Calculated properties

- O1 Os1 Si1 Th1 in P4/nmm, No. 129: r2SCAN meta-GGA shear modulus 70 GPa, Young's modulus 184 GPa
- Cu4 Pd8 Sr1 in I4/mmm, No. 139: r2SCAN meta-GGA magnetic moment 0.00 μB per atom
- Pb1 Pt3 Si2 Ti3 in Imm2, No. 44: r2SCAN meta-GGA computed smallest direct gap 1.190 eV
- As1 Rh2 Sb1 in Pmn2_1, No. 31: r2SCAN meta-GGA shear modulus 60.7 GPa, Young's modulus 162 GPa, Poisson ratio 0.33, density 9.77 g/cm³, hydrostatic bulk modulus 158 GPa, universal anisotropy index 0.54